1. MgBaSe2 (#63): r2SCAN+rVV10 (remark: elastically unstable) elastic constant (C11) 93.4 GPa, elastic constant (C12) 39.5 GPa, elastic constant (C13) 21.6 GPa, elastic constant (C22) 80.2 GPa, elastic constant (C23) 24.4 GPa, elastic constant (C33) 62.7 GPa
2. GaInZnTi (#47): r2SCAN elastic constant (C44) 65.3 GPa, elastic constant (C55) 63.0 GPa, elastic constant (C66) 55.3 GPa
3. InAu4GeSb2 (#69): r2SCAN elastic constant (C44) 0.2 GPa, elastic constant (C55) 0.1 GPa, elastic constant (C66) 58.0 GPa
4. LiCdPO4 (Pna21): r2SCAN elastic constant (C44) 28.8 GPa, elastic constant (C55) 35.5 GPa, elastic constant (C66) 38.0 GPa
5. Cr2N (#13): r2SCAN elastic constant (C11) 311 GPa, elastic constant (C12) 89.1 GPa, elastic constant (C13) 65.7 GPa, elastic constant (C22) 276 GPa, elastic constant (C23) 59.9 GPa, elastic constant (C33) 350 GPa
6. Al2CuO4 (#141): r2SCAN elastic constant (C11) 362 GPa, elastic constant (C12) 145 GPa, elastic constant (C13) 156 GPa, elastic constant (C33) 238 GPa, elastic constant (C44) 100 GPa, elastic constant (C66) 90.9 GPa
7. Sn4TiO10 (#2): r2SCAN elastic constant (C24) -44.1 GPa, elastic constant (C25) 3.2 GPa, elastic constant (C26) -4.0 GPa, elastic constant (C34) -40.7 GPa, elastic constant (C35) -4.7 GPa, elastic constant (C36) 1.5 GPa
8. CsBaPS4 (Pnma): r2SCAN+rVV10 elastic constant (C11) 37.9 GPa, elastic constant (C12) 10.7 GPa, elastic constant (C13) 24.9 GPa, elastic constant (C22) 56.9 GPa, elastic constant (C23) 14.4 GPa, elastic constant (C33) 39.5 GPa